DFT results

Compound & Symmetry & Theory & Remark & net magnetization [μB per atom] \\
\hline
cubic Li2MnTl & Fm-3m & r²SCAN & - & 1.1 \\
tetragonal Sc3Ru & I-42m & GGA-PBEsol & - & 0.0 \\
orthorhombic PbO & Pmn2_1 & HSE06+D3 & - & 0.0 \\
rhombohedral Rh2S3 & R-3c & r²SCAN & - & 0.0 \\
tetragonal AcBiPo & I4/mmm & r²SCAN & - & 0.0 \\
Nd2TiO2Se3 & C2221 & r2SCANh & 4f moments left out & 0.0 \\
Mg2Ir3Ge & Cmmm & r²SCAN & - & 0.0 \\
rhombohedral Cs2U3Si2O13 & R-3m & r²SCAN & the magnetic order is undecided & 0.1 \\
orthorhombic HfRu7B & Pmma & r²SCAN & - & 0.0 \\
orthorhombic BaThS3 & Pnma & r2SCAN+rVV10 & - & 0.0 \\